DFT results

formula & space group & method & result \\
\hline
VW4Mo3 & Immm & r²SCAN & field gradient Vzz (V) -0.64 ×10²¹ V/m²; field gradient's asymmetry (V) 0.90; quadrupole coupling size (V) 0.809 MHz; highest NQR line (V) 0.158 MHz \\
BaErMn2O5 & P4/nmm & r2SCAN+U & field gradient Vzz (Ba) 11.8 ×10²¹ V/m²; field gradient's asymmetry (Ba) 0.00; quadrupole coupling size (Ba) 67.3 MHz; highest NQR line (Ba) 33.7 MHz \\
La5Sn2Sb2 & Cmce & r2SCAN+rVV10 & magnetisation 0.036 T; spin polarisation at Fermi level 28 % \\
Sr3MoO6 & P21/c & GW (G₀W₀@r2SCAN) & calculated least direct gap 4.35 eV; quasiparticle weight at valence top 0.73; quasiparticle weight at conduction bottom 0.78; calculated band gap with spin-orbit coupling 4.18 eV; calculated least direct gap with spin-orbit coupling 4.35 eV \\